Computed values

We ran DFT (r2SCAN) on triclinic PdSc₈In₇F₄₈ (space group P1̄) and found that its calculated electronic band gap is 1.10 eV.
We ran DFT (r2SCAN) on orthorhombic V₅Mo (space group Cmmm) and found that its calculated electronic band gap is 0.00 eV.
When rhombohedral Zn₇Se₃Te₄ (space group R3m) is calculated with hybrid DFT (HSE06), the calculated electronic band gap is 1.43 eV.
When Na2UGeO6 (space group P42/m) is calculated with hybrid DFT (HSE06), the calculated electronic band gap is 4.45 eV.
When hexagonal Sr₂AlTaO₆ (space group P6₃mc) is calculated with hybrid DFT (HSE06), the calculated electronic band gap is 5.08 eV.
When monoclinic NaZnUN₃ (space group P2₁/m) is calculated with hybrid DFT (HSE06), the calculated electronic band gap is 2.28 eV.
We ran DD-r²SCANH on KSCN (space group Pbcm) and found that its calculated electronic band gap is 6.92 eV.
We ran hybrid DFT (HSE06) on Ru2N (space group R-3m) (at 8 GPa) and found that its calculated electronic band gap is 0.00 eV.
We ran hybrid DFT (HSE06) on Li2ScMnSe4 (space group P2/m) and found that its calculated electronic band gap is 0.00 eV.
We ran hybrid DFT (HSE06) on monoclinic CrSnS₂ (space group P2₁/m) and found that its calculated electronic band gap is 0.00 eV.
We ran hybrid DFT (HSE06) on monoclinic Na₂CaZn₂Se₄ (space group C2/m) and found that its calculated electronic band gap is 2.59 eV.
We ran DD-r²SCANH with spin-orbit coupling on triclinic ordered Ga₂Te₁.₅Se₁.₅ (space group P1) and found that its calculated electronic band gap is 2.00 eV.